DFT results

Task: estimate the PBEsol result for layered perovskite NaLaTiO4.
Answer: volume of the unit cell 182.7 Å³ and number of atoms in the cell 14

Q: What does r²SCAN give for Ta5TiCN5 [No. 156]?
A: The volume of the unit cell (Z = 1) is 128.6 Å³ and the volume per atom is 10.72 Å³.

Task: estimate the PBE result for PrRu2B2 [No. 70].
Answer: volume of the unit cell (40 atoms) 603.2 Å³

Task: estimate the PBE result for ZnCdTe2 [P-4m2].
Answer: volume of the unit cell 132.0 Å³ and number of atoms in the cell 4

Task: estimate the r²SCAN result for Ta2Fe5AlB2 [No. 127].
Answer: volume of the unit cell 214.8 Å³ and number of formula units Z 2

Task: estimate the AM05 result for Ge [Cmmm].
Answer: volume of the unit cell (2 atoms) 36.81 Å³

Task: estimate the r²SCAN result for MnPt3O6 [No. 65].
Answer: volume of the unit cell (20 atoms) 228.0 Å³

Task: estimate the PBEsol result for 1T-Li2MnO2.
Answer: volume of the unit cell 45.52 Å³ and number of formula units Z 1

Task: estimate the PBEsol result for Ti5Tl3 [No. 65].
Answer: volume of the unit cell 295.1 Å³, number of atoms in the cell 16 and volume per atom 18.45 Å³

Q: What does HSE06 give for HfZr3N [No. 221]?
A: The volume of the unit cell (Z = 1) is 93.46 Å³.

Task: estimate the r²SCAN result for CsMg6Ti11Cd3ZnB30 [P31m].
Answer: volume of the unit cell (Z = 1) 627.6 Å³ and volume per atom 12.07 Å³

Q: What does HSE06 give for TiFeAs [No. 189]?
A: The volume of the unit cell (Z = 3) is 117.2 Å³.

Task: estimate the r²SCAN result for GeSi2C2Sn [P3m1].
Answer: volume of the unit cell (6 atoms) 93.35 Å³

Q: What does r2SCAN+rVV10 give for SmGaSb2 [No. 20]?
A: The volume of the unit cell is 413.0 Å³, the number of formula units Z is 4 and the volume per atom is 25.81 Å³.

Q: What does PET-OMAD-S (machine-learned potential) give for CaCu2Al3 [P6/mmm]?
A: The volume of the unit cell (6 atoms) is 100.4 Å³.

Task: estimate the MACE-MPA-0 (machine-learned potential) result for Cu5Cd2Al [No. 139].
Answer: volume of the unit cell (16 atoms) 229.6 Å³ and volume per atom 14.35 Å³

Task: estimate the r2SCAN+rVV10 result for Na2NiAuO4 [No. 13].
Answer: volume of the unit cell 193.9 Å³ and number of formula units Z 2

Task: estimate the r²SCAN result for LaZnH [No. 123].
Answer: volume of the unit cell (Z = 1) 53.19 Å³

Task: estimate the r2SCAN+rVV10 result for thallium monochloride [No. 63].
Answer: volume of the unit cell 234.9 Å³, number of atoms in the cell 8 and volume per atom 29.36 Å³

Task: estimate the PBEsol result for MgGeSi2N4 [No. 82].
Answer: volume of the unit cell (16 atoms) 182.1 Å³

Task: estimate the r2SCAN+U result for Cr2PaNpO8 [No. 5].
Answer: volume of the unit cell (24 atoms) 280.8 Å³

Q: What does SevenNet-l3i5 (machine-learned potential) give for CaSnZr2S6 [No. 123]?
A: The volume of the unit cell is 247.3 Å³ and the number of formula units Z is 1.

Task: estimate the LDA result for Y2H2ClI3 [No. 156].
Answer: volume of the unit cell (8 atoms) 184.9 Å³

Q: What does r2SCAN+rVV10 give for C16H20N2O6 [P-1]?
A: The volume of the unit cell is 387.6 Å³ and the number of formula units Z is 1.

Q: What does HSE06 give for calcium zinc oxysulfide [No. 186]?
A: The volume of the unit cell (Z = 2) is 139.6 Å³ and the volume per atom is 17.45 Å³.

Q: What does r2SCAN+rVV10 give for TiGeO3 [R-3]?
A: The volume of the unit cell (hexagonal axes) is 413.7 Å³, the number of formula units Z is 6 and the volume per atom is 13.79 Å³.

Task: estimate the PBEsol result for In4S2Te3Se [No. 1].
Answer: volume of the unit cell 310.7 Å³, number of atoms in the cell 10 and volume per atom 31.07 Å³

Q: What does r2SCAN+U give for Sr2FeWO6 [P21/c]?
A: The volume of the unit cell (20 atoms) is 253.8 Å³ and the volume per atom is 12.69 Å³.

Q: What does r2SCAN+rVV10 give for K2Zn6O7 [No. 136]?
A: The volume of the unit cell (Z = 2) is 383.4 Å³ and the volume per atom is 12.78 Å³.

Task: estimate the PBEsol result for VWO4 [No. 65] (remark: not the ground state).
Answer: volume of the unit cell (Z = 2) 125.1 Å³

Q: What does optB88-vdW give for gamma''-iron mononitride?
A: The volume of the unit cell (8 atoms) is 75.93 Å³ and the volume per atom is 9.491 Å³.

Q: What does r²SCAN give for B3O3N [No. 194]?
A: The volume of the unit cell (14 atoms) is 134.3 Å³.